Calculated properties

Ba4As2IBr (P2/m) | r²SCAN+rVV10 | nearest-neighbour Ba–As distance: 3.23 Å | nearest-neighbour Ba–Br distance: 3.58 Å | nearest-neighbour Ba–I distance: 3.61 Å
Mg₂SnGeN₄ (Pmn2₁), H interstitial (Hᵢ) | r²SCAN with HSE06 band edges | (+/0) charge transition level above the VBM: 2.70 eV | (+/0) charge transition level below the CBM: 0.03 eV
La₂Ga₂Al (P4/mbm) | DFT (r2SCAN) | 4p orbital population per Ga atom (occupied states): 2.1 | EF-referenced center of mass of the occupied Ga 4p partial DOS: -1.93 eV | 3p orbital population per Al atom (occupied states): 2.1 | EF-referenced center of mass of the occupied Al 3p partial DOS: -2.00 eV
Ti₃Rh₂Cu₂Al (Pmm2), (001) plane strained biaxially by +0.8% | LAK | electronic DOS in a window of about ±0.2 eV centered on the Fermi energy: 0.810 states/eV per atom
stannite Cu₂CdSiTe₄ (I4̄2m), (110) biaxial strain, ε∥ = +3%, ε⊥ = 0 | DFT-PBEsol | minimum optical phonon frequency ω_min at the Γ point (imaginary modes negative): 46.46 1/cm
Zr₃CuZn₂ (P4/mmm) | DFT-PBEsol (remark: without LO-TO splitting) | ω_max(Γ): 194 1/cm
NaTl2GaBr4 (P2/m) | r²SCAN+rVV10 shifted to the HSE06 gap | static refractive index n(0): 2.19 | electronic dielectric constant: 4.79 | refractive index at 589 nm: 2.35 | Δn (long-wavelength limit): 0.037 | birefringence value (Δn) at λ = 589 nm: 0.032 | direct absorption onset at α = 1 μm⁻¹: 2.37 eV
Hf₂SnP (P6₃/mmc) | DFT (r2SCAN) | interband contribution to ε2 at 3 eV: 16 | interband contribution to ε2 at 5 eV: 8.5
Sr2Ca3Mg4 (P-3m1) | DFT (r2SCAN) | Sr 4d PDOS at EF (states/eV/Sr atom): 1.26 | Ca 3d PDOS at EF (states/eV/Ca atom): 0.81
Zr2PON (Pnma) | r²SCAN+rVV10 | V/N: 14.4 Å3/atom
BaSr₂Au₉ (R3̄m) | DFT (r2SCAN) | V/N: 22.5 Å3/atom
SbSeCl (P2₁/m) | SevenNet-0+D3(BJ) (machine-learned potential) (remark: without LO-TO splitting) | ω_max(Γ): 202 1/cm
VNiSi (Pnma) | DFT (r2SCAN) | rms vibrational amplitude of vanadium along a single axis at T = 0 K: 0.040 Å | rms vibrational amplitude of nickel along a single axis at T = 0 K: 0.038 Å | rms vibrational amplitude of silicon along a single axis at T = 0 K: 0.044 Å
delafossite copper aluminum oxide (R3̄m) | DFT-PBEsol | directionally averaged lattice thermal conductivity κL at 300 K: 61.06 W m-1 K-1 | in-plane (⊥ c) lattice thermal conductivity at 300 K: 55.81 W m-1 K-1 | phonon thermal conductivity along the c-axis at 300 K: 71.57 W m-1 K-1 | directionally averaged lattice thermal conductivity at 300 K without isotope scattering: 61.90 W m-1 K-1 [observed: thermal conductivity 3.5 W/(m K) (delafossite, 298 K), thermal conductivity 3.5 W/(m K) (delafossite, 298 K, bulk material)]
rock-salt calcium sulfide, P substituting for S (P_S) | r²SCAN with HSE06 band edges | (3+/+) charge transition level above the VBM: 0.28 eV | (3+/+) charge transition level below the CBM: 3.14 eV | (+/0) charge transition level above the VBM: 0.56 eV | (+/0) charge transition level below the CBM: 2.85 eV | (0/-) charge transition level above the VBM: 1.42 eV | (0/-) charge transition level below the CBM: 1.99 eV
tetragonal perovskite PbVO₃ | DFT (r2SCAN) | computed bandgap: 1.15 eV